When Zn₄MnS₅ (zinc manganese sulfide) [Cm] is calculated with DFT-r2SCAN, the electron effective mass is 0.63 m_e.
When SrCaTi2Pd4Sb4 [I-4] is calculated with DFT-r2SCAN, the ρ_calc is 7.05 g/cm³, the signed distance to the hull of all other phases (positive above) is 31 meV per atom and the atomization energy per atom is 4.12 eV per atom.
We ran BLYP on CaIn₂SnO₆ (calcium indium tin oxide) [R3] (remark: doubtful: it includes the strain energy of another functional's geometry) and found that its formation energy per atom is -1.84 eV per atom.
We ran r2SCAN+rVV10 on TaPd₂Te₃ (tantalum palladium telluride) [P2₁/m] and found that its Fermi-level density of states is 0.36 per eV per atom.
In the lab, Zn2AsO5H (P-1) shows a refractive index of 1.771 (paradamite, at 589 nm). In the lab, Zn2AsO5H (adamite, Pnnm) shows a size of the birefringence of 0.049 (at 589 nm). We ran DFT-r2SCAN on paradamite (Zn₂AsO₅H) and found that its electronic dielectric constant is 3.17, its vibrational part of the static dielectric constant is 5.20, its index of refraction is 1.78, its n_max − n_min is 0.063, its sub-bandgap reflectance is 0.079 and its clamped-ion polarisability is 10.4 Å³ per formula unit.
When the La-Ir-Pt-Sn compound La₃IrPt₂Sn₃ [P6̄2m] is calculated with DFT-HSE06, the theoretical energy band gap is 0.00 eV.
When PrMnB₄ (praseodymium manganese boride) [Pbam] is calculated with DFT-r2SCAN (remark: metallic, and in good metals electrons carry most of the heat), the B/G ratio is 1.03, the longitudinal sound velocity is 7.80 km s⁻¹, the shear sound velocity is 5.07 km s⁻¹, the Debye sound velocity v_D is 5.56 km s⁻¹, the T_Debye is 751 K and the minimum lattice thermal conductivity is 2.1 W/m-K.
We ran HSE06+SOC on electrons in Pb2(BO3)Br [P321] and found that its thermopower S with 1e+18 carriers/cm³ at 900 K is -739 μV K⁻¹, its thermopower S with 1e+19 carriers/cm³ at 900 K is -540 μV K⁻¹, its thermopower S with 1e+20 carriers/cm³ at 900 K is -343 μV K⁻¹ and its thermopower S with 1e+21 carriers/cm³ at 900 K is -153 μV K⁻¹.